Calculated properties

Os (0001) on a fluorite-structured CaF2 (110) substrate by r2SCAN+rVV10 with HSE06 band edges → Schottky barrier height for electrons 4.59 eV
AuSn4 (001) [Ccce] on top of PbTi3O7 (001) [P21/m] by r2SCAN+rVV10 with HSE06 band edges (remark: this method failed a lab check: a barrier's change between two metals on one substrate) → Schottky barrier height for electrons 0.521 eV, Schottky barrier height for holes 2.77 eV
Al (111) on a rock salt-structured KCl (110) substrate by r2SCAN+rVV10 with HSE06 band edges → Schottky barrier height for electrons 2.32 eV
Sc5Sn3 on 4H-SiC(000-1) by r2SCAN with HSE06 band edges (remark: this method failed its lab check) → Schottky barrier height for electrons 1.04 eV, Schottky barrier height for holes 2.09 eV